Calculated properties

r2SCAN run on Sr3Ag2As3 (strontium silver arsenide) [Immm, #71] finished: unit cell volume (Z = 4) = 866.2 Å³, volume per atom = 27.07 Å³
rev-vdW-DF2 run on BN [F-43m] finished: unit cell volume (8 atoms) = 47.44 Å³
MS1 run on YAlPAs [R3m, #160] finished: cell volume (hexagonal axes, Z = 6) = 652.7 Å³
r2SCAN run on Al4CON2 [Pmn21, #31] finished: unit-cell volume = 171.7 Å³, number of atoms in the cell = 16
r2SCAN run on intermetallic Ru3Co [Imm2, #44] finished: conventional cell volume = 102.8 Å³, number of atoms in the cell = 8
r2SCAN run on LaAu5Si2 (lanthanum gold silicide) [Immm, #71] finished: cell volume = 310.2 Å³, number of formula units Z = 2
PET-MAD-S 1.6+D3(BJ) (machine-learned potential) run on IrSF [P3m1] finished: unit cell volume = 46.90 Å³, number of formula units Z = 1
PBEsol run on Ag2TlGaO4 [P-3m1] finished: cell volume V = 110.6 Å³, number of atoms in the cell = 8
r2SCAN+rVV10 run on Sr3P2 [I-42d] finished: unit-cell volume = 2402 Å³, number of atoms in the cell = 80, volume per atom = 30.03 Å³
PBEsol run on Sc2BiSb (scandium bismuth antimonide) [P63/mmc, #194] finished: volume of the unit cell = 204.8 Å³, number of atoms in the cell = 8
PBE+D3(BJ) run on beta-TiBr3 [P63/mcm, #193] finished: volume of the unit cell (8 atoms) = 219.1 Å³, volume per atom = 27.39 Å³
HSE06 run on Ti8Ge16O47Se [P1, #1] finished: conventional cell volume = 943.2 Å³, number of formula units Z = 1, volume per atom = 13.10 Å³
rev-vdW-DF2 run on GeSe [P63/mmc] finished: unit cell volume (4 atoms) = 91.75 Å³
r2SCAN+rVV10 run on Sr8Bi2Te5 (strontium bismuth telluride) [I4/mmm, #139] finished: volume of the unit cell (Z = 2) = 1217 Å³
r2SCAN run on Y3InAlN5 (yttrium indium aluminum nitride) [Cm, #8] finished: unit cell volume = 278.0 Å³, number of atoms in the cell = 20
r2SCAN run on Cd4SeTe3 [Cm, #8] finished: cell volume V = 538.1 Å³, number of formula units Z = 2
PBE+D3(BJ) run on Ca3PTaO7 [I4mm, #107] finished: unit cell volume (Z = 2) = 318.1 Å³
r2SCAN+rVV10 run on ScSeBr [Pmmn, #59] finished: unit cell volume = 160.1 Å³, number of atoms in the cell = 6
PBE+U run on O3-NaCoO2 [R-3m] finished: cell volume V (hexagonal axes, 12 atoms) = 116.6 Å³, volume per atom = 9.715 Å³
PET-OMat-S (machine-learned potential) run on intermetallic ZrFe6Ga6 [Immm, #71] finished: cell volume V = 360.0 Å³, number of formula units Z = 2
r2SCAN run on Ta2C (tantalum carbide) [R-3m, #166] finished: volume of the unit cell (hexagonal axes, 9 atoms) = 125.3 Å³
r2SCAN run on Cd3Hg2S3Te2 [I-4m2, #119] finished: volume of the conventional unit cell (20 atoms) = 586.4 Å³
RPBE run on Sr3CaSi8 (strontium calcium silicide) [R32, #155] finished: volume of the conventional unit cell (hexagonal axes) = 856.8 Å³, number of formula units Z = 3
r2SCAN+rVV10 run on tetragonal NbRu finished: unit-cell volume = 31.36 Å³, number of formula units Z = 1, volume per atom = 15.68 Å³
HSE06 run on MoW2Mn6Si3 (molybdenum tungsten manganese silicide) [C2/m, #12] finished: unit-cell volume = 282.6 Å³, number of formula units Z = 2
PBE run on intermetallic Mn2FeCo [Pmm2, #25] (remark: doubtful) finished: unit-cell volume = 41.68 Å³, number of formula units Z = 1
PBE run on Ni2InAs (nickel indium arsenide) [Pmn21, #31] finished: unit cell volume = 123.6 Å³, number of atoms in the cell = 8, volume per atom = 15.45 Å³
r2SCAN run on KNaAuAsO4 [I-4] finished: volume of the unit cell = 243.2 Å³, number of formula units Z = 2, volume per atom = 15.20 Å³
r2SCAN run on CsCdAs (cesium cadmium arsenide) [C2/m, #12] finished: unit cell volume = 441.2 Å³, number of formula units Z = 4
MACE-MPA-0 (machine-learned potential) run on Bi2FeAlO6 (bismuth iron aluminum oxide) [R3, #146] (remark: not the ground state) finished: unit cell volume (hexagonal axes) = 370.7 Å³, number of formula units Z = 3
PBEsol run on Mn2Pd3Ni [C2/m] finished: volume of the conventional unit cell = 164.1 Å³, number of atoms in the cell = 12
r2SCAN run on intermetallic NbCo2Ni2Ag [Imm2, #44] (remark: doubtful) finished: cell volume V (Z = 2) = 151.5 Å³, volume per atom = 12.62 Å³